Computed values

| formula | space group | system | theory | result |
|---|---|---|---|---|
| Pd₇Au₅ | C2/m | - | r²SCAN | Pd–Au nearest-neighbor distance 2.79 Å; first-neighbor distance r(Pd–Pd) 2.81 Å |
| BaSr3Ir | P21 | (101) surface, ending in Sr over Sr | r2SCAN+rVV10 | electron work function 2.61 eV |
| K₂SrPbI₆ | Fm3̄m | at the lattice parameters of K₂CaPbI₆ | HSE06 | calculated energy gap 3.91 eV |
| LiSrInF₆ | P312 | - | r²SCAN | formation energy relative to the convex hull 34 meV atom⁻¹; cohesion energy 4.59 eV/atom; ρ 4.11 g cm⁻³ |
| Au₅InSb | P4/mmm | - | r²SCAN | ρ 14.27 g cm⁻³; mean distance to the closest neighbouring atom 2.898 Å; unit cell dimension a 4.150 Å; lattice parameter c 8.252 Å; Au-site bond distance averaged over the first neighbor shell 2.943 Å |
| CrZr₆I₁₂ | R3̄ | - | r2SCAN+rVV10 | abs(CQ) for Zr 13.9 MHz; highest NQR transition frequency for Zr 3.74 MHz |
| BaLaAuSeS₂ | Cmcm | fluorine on the selenium site, defect formation energy minimized over growth conditions | r2SCAN+rVV10 with HSE06 band edges | defect formation energy with EF halfway between the VBM and CBM 1.92 eV |
| α-Si3N4 | P31c | C on N's site, site 2a at 0 0 0.29 | HSE06 | (0/+1) thermodynamic transition level above the valence band edge 1.46 eV; (0/+1) thermodynamic transition level below the conduction band edge 4.68 eV; (-1/0) thermodynamic transition level above the valence band edge 2.56 eV; (-1/0) thermodynamic transition level below the conduction band edge 3.57 eV |
| LaNi₂Zn | Pmmn | - | r²SCAN | formation energy from the elements -0.34 eV/atom |
| tetragonal Co₂B(110) on a tetragonal MnPd(110) substrate | - | - | r2SCAN+rVV10 | work of separation (WoS) 3.63 J m⁻²; minimum distance across the interface d_min 2.48 Å; Φ(film) − Φ(substrate) 0.81 eV |
| BaPbMnS₃ | Cmcm | - | r2SCAN+rVV10 | formation energy relative to the convex hull 76 meV atom⁻¹; cohesion energy 4.37 eV/atom; ρ 5.20 g cm⁻³; spin-orbit-corrected formation energy per atom -1.321 eV/atom |
| CuAlTeSe | I2₁2₁2₁ | - | r2SCAN+rVV10 | formation energy from the elements -0.54 eV/atom |